Crystal	Space group	Functional	Result
Mg6SiSn2	Immm	r2SCAN	average on-site force constant of Mg 63 N/m; average on-site force constant of Sn 108 N/m; average on-site force constant of Si 97 N/m
LaVO4	I41/a	r2SCAN	average on-site force constant of La 164 N/m; average on-site force constant of V 750 N/m; average on-site force constant of O 216 N/m
Cl3RbV	P63/mmc	r²SCAN+U+rVV10	average on-site force constant of Rb 19 N/m; average on-site force constant of V 165 N/m; average on-site force constant of Cl 74 N/m
delafossite AgFeO2	R-3m	r²SCAN+U	average on-site force constant of Ag 135 N/m; average on-site force constant of Fe 226 N/m; average on-site force constant of O 190 N/m
diopside-type CaGe2MgO6	-	r2SCAN	average on-site force constant of Ca 123 N/m; average on-site force constant of Mg 163 N/m; average on-site force constant of Ge 592 N/m; average on-site force constant of O 263 N/m
AlO5Sr2V	Ima2	r²SCAN+U	average on-site force constant of Sr 134 N/m; average on-site force constant of Al 459 N/m; average on-site force constant of V 286 N/m; average on-site force constant of O 203 N/m
Y2O2(SO4) (yttrium oxysulfate)	C2/c	r2SCAN	average on-site force constant of Y 214 N/m; average on-site force constant of S 1261 N/m; average on-site force constant of O 309 N/m
PbO2 (lead dioxide)	Pnma	r2SCAN	average on-site force constant of Pb 260 N/m; average on-site force constant of O 156 N/m